Calculations on ZrSe2 (space group P2_1/c) with rVV10 yield a volume of the unit cell of 292.1 Å³, a number of atoms in the cell of 12 and a volume per atom of 24.35 Å³.
Calculations on Cs2CuAuO4 (space group Amm2) with PBEsol yield a unit cell volume of 366.4 Å³ and a number of atoms in the cell of 16.
With PET-OMat-S (machine-learned potential), we obtain for MnGa (space group P213) a unit cell volume (Z = 4) of 111.9 Å³.
Calculations on ZrTi3C4 (space group Cmmm) with HSE03 yield a cell volume (16 atoms) of 172.0 Å³.
Calculations on BiSbSeTe2 (space group P2_1/m) with PBE+D3(BJ) yield a cell volume of 306.1 Å³ and a number of formula units Z of 2.
Calculations on Mo2Ni (space group I4/mcm) with PBEsol yield a unit cell volume of 164.4 Å³ and a number of atoms in the cell of 12.
Calculations on BaGe2O5 (space group Cmce) with r2SCANh yield a unit cell volume (64 atoms) of 779.5 Å³ and a volume per atom of 12.18 Å³.
With SevenNet-0 (machine-learned potential), we obtain for SnGeO4 (space group P21/c) a conventional cell volume of 133.1 Å³, a number of formula units Z of 2 and a volume per atom of 11.09 Å³.
Calculations on BaHfS3 (space group P6_3/mmc) with LDA yield a conventional cell volume of 234.7 Å³ and a number of formula units Z of 2.
With PBEsol, we obtain for TiNi2 (space group Fmmm) a cell volume of 143.8 Å³ and a number of formula units Z of 4.
With r²SCAN, we obtain for Sr2Al2SiO7 (space group P2_1) a volume of the conventional unit cell of 323.8 Å³ and a number of atoms in the cell of 24.
Calculations on Nb6AlTe (space group F4_132) with r²SCAN yield a unit-cell volume (64 atoms) of 1145 Å³.
With r²SCAN, we obtain for Th2RhB10 (space group Pbam) a conventional cell volume (26 atoms) of 274.3 Å³.
With MS-B86bl, we obtain for MnFe2Si3 (space group Cmmm) a unit cell volume of 158.0 Å³ and a number of formula units Z of 2.
Calculations on Ba2Pd3Pt (space group R-3m) with r²SCAN yield a cell volume V (hexagonal axes, Z = 3) of 384.8 Å³ and a volume per atom of 21.38 Å³.
With PBEsol, we obtain for TaVWC2 (space group R3m) a conventional cell volume (hexagonal axes, Z = 3) of 168.8 Å³ and a volume per atom of 11.26 Å³.
With r²SCAN, we obtain for MgAsN (space group Pnma) a unit cell volume (12 atoms) of 193.9 Å³ and a volume per atom of 16.16 Å³.
Calculations on Eu9MgB20O41S2 (space group P6_3/m) with RPBE (remark: it relaxed far from the starting structure) yield a unit cell volume (Z = 2) of 1578 Å³.
With TM, we obtain for Ca3AsIBr2 (space group P4/mmm) a conventional cell volume of 215.0 Å³ and a number of atoms in the cell of 7.
With r²SCAN, we obtain for Zr12Ge2N4PoTe (space group Pmm2) a volume of the conventional unit cell of 355.8 Å³ and a number of formula units Z of 1.
With r²SCAN, we obtain for HfCo5 (space group Cmmm) a unit cell volume of 146.6 Å³ and a number of formula units Z of 2.
Calculations on Te (space group Pm-3m) with PW91+SOC yield a cell volume V of 33.14 Å³ and a number of atoms in the cell of 1.
Calculations on MgPtO3 (space group P6_322) with PBEsol yield a unit cell volume (10 atoms) of 114.5 Å³.
Calculations on Cd2Cu5O7 (space group R3m) with r²SCAN yield a unit cell volume (hexagonal axes, Z = 3) of 520.0 Å³.
Calculations on ordered In0.75Ga0.25Te0.25Se0.5S0.25 (space group Pm) with PET-OMAD-S+D3(BJ) (machine-learned potential) yield a cell volume (8 atoms) of 215.6 Å³.
With PBE+D3, we obtain for Ni2TiAl (space group Fm-3m) a unit cell volume (16 atoms) of 197.4 Å³.
With r2SCAN+rVV10, we obtain for TeO2 (space group P4_12_12) a conventional cell volume (Z = 8) of 400.6 Å³ and a volume per atom of 16.69 Å³.
With MACE-MPA-0 (machine-learned potential), we obtain for NbNiGe (space group F-43m) a cell volume of 189.2 Å³ and a number of atoms in the cell of 12.
Calculations on CaPd2GeAs (space group Fmm2) with PET-MAD-S 1.6 (machine-learned potential) yield a conventional cell volume (Z = 4) of 377.0 Å³ and a volume per atom of 18.85 Å³.
Calculations on Zr2Ni12P7 (space group P-6) with r²SCAN yield a unit cell volume (21 atoms) of 246.8 Å³.
With r2SCAN+U+rVV10, we obtain for LiCuO2 (space group C2/m) a unit cell volume of 372.4 Å³ and a number of atoms in the cell of 40.
With r²SCAN, we obtain for LiPaO3 (space group R-3) a unit cell volume (hexagonal axes, Z = 6) of 419.1 Å³.